{"formula": "monoclinic N2Nd4Se3", "sg": "#15", "xc": "r2SCAN", "highest polar LO phonon frequency [cm-1]": 561}